Simulation summary

Task: estimate the r²SCAN result for HfTa2C2 (R-3m).
Answer: volume of the unit cell (hexagonal axes, 15 atoms) 198.9 Å³

Q: What does PBE give for AlIn (R-3m)?
A: The cell volume V (hexagonal axes) is 133.6 Å³ and the number of atoms in the cell is 6.

Q: What does r²SCAN give for Rb2CaCl2I2 (I4/mmm)?
A: The cell volume V is 537.8 Å³ and the number of atoms in the cell is 14.

Q: What does r²SCAN give for Y2AsSe (P4/mmm)?
A: The unit cell volume is 96.88 Å³, the number of formula units Z is 1 and the volume per atom is 24.22 Å³.

Q: What does optB86b-vdW give for HfInSe (P4/nmm)?
A: The conventional cell volume is 127.2 Å³ and the number of atoms in the cell is 6.

Q: What does CAM-B3LYP+SOC give for NaLuTe2 (R-3m)?
A: The unit cell volume (hexagonal axes) is 374.2 Å³ and the number of formula units Z is 3.

Task: estimate the PBE result for inverse perovskite LiSrH3.
Answer: unit cell volume 55.95 Å³, number of formula units Z 1 and volume per atom 11.19 Å³

Task: estimate the PBEsol result for MgLa2Al7 (P-4m2).
Answer: volume of the conventional unit cell (Z = 1) 213.5 Å³

Task: estimate the PBEsol result for V2GaSi3 (Fdd2).
Answer: unit cell volume 706.3 Å³ and number of atoms in the cell 48

Task: estimate the PBE result for ErPdSi (Pnma).
Answer: unit cell volume (12 atoms) 222.5 Å³ and volume per atom 18.54 Å³

Task: estimate the SevenNet-l3i5 (machine-learned potential) result for Cu2ZnSiO4 (I-4).
Answer: unit cell volume (Z = 2) 186.2 Å³

Task: estimate the r²SCAN result for CsNaAs2O6 (P1).
Answer: unit cell volume 187.8 Å³, number of formula units Z 1 and volume per atom 18.78 Å³